[GGA-PBEsol] yttrium oxytungstate (space group C2/m): unit-cell volume (Z = 4) = 465.6 Å³
[r²SCAN] NaPd3B (space group P6/mmm): unit cell volume (Z = 2) = 147.4 Å³, volume per atom = 14.74 Å³